First-principles data

## CBrAs (space group R3m)
r2SCANh results
calculated band gap E$_g$: 3.9 eV